Simulation summary

Mo$_2$S$_2$SeTe, ultrathin sheet, +2.4% biaxial strain in its plane; r2SCAN (remark: doubtful: two programs disagree under PBEsol); freestanding-film absorptance A(589 nm) 8.798 %; freestanding-film absorptance A(193 nm) 10.10 %